Calculated properties

monoclinic SrNiSi2 (C2/m) was studied in PBEsol, where its cell volume equals 148.0 Å³, its number of formula units Z equals 2 and its volume per atom equals 18.50 Å³. Within MACE-MPA-0 (machine-learned potential), trigonal InAl3P3Sb (P3m1) is found to have a volume of the conventional unit cell of 194.2 Å³, a number of formula units Z of 1 and a volume per atom of 24.27 Å³. Within HSE06+D3, monoclinic ordered ScSbSe1.5Te1.5 (Pm) is found to have a unit cell volume (10 atoms) of 284.3 Å³. Within PBEsol, TiTa5Pt2 (P-4m2) is found to have a volume of the unit cell of 133.4 Å³ and a number of atoms in the cell of 8. Within PBEsol, tetragonal Cd5SSe4 (I-4) is found to have a cell volume V of 548.0 Å³, a number of formula units Z of 2 and a volume per atom of 27.40 Å³. Within PET-OMat-S (machine-learned potential), orthorhombic MoCoGe (Pnma) is found to have a unit cell volume (12 atoms) of 161.6 Å³ and a volume per atom of 13.46 Å³. Within r2SCAN+rVV10, C26H42Cl4N4O (P1) is found to have a conventional cell volume of 676.8 Å³, a number of atoms in the cell of 77 and a volume per atom of 8.790 Å³. Within PET-OMAD-S (machine-learned potential), D022 NbAl3 is found to have a conventional cell volume of 125.2 Å³ and a number of atoms in the cell of 8. Within EAM (force field), TaCo2Al5 (I4/mmm) (remark: doubtful: it relaxed to a cell whose proportions differ from the given one's by over 8%) is found to have a cell volume V of 241.8 Å³ and a number of atoms in the cell of 16. hexagonal HfN (P6_3/mmc) was studied in optB86b-vdW, where its volume of the conventional unit cell (4 atoms) equals 46.12 Å³. Within BLYP, hexagonal Cu2BiSb (P-6m2) is found to have a cell volume V (Z = 1) of 91.19 Å³. Within PBE, ordered Hf0.5Zr0.5O2 (P-4m2) is found to have a unit cell volume (6 atoms) of 68.26 Å³.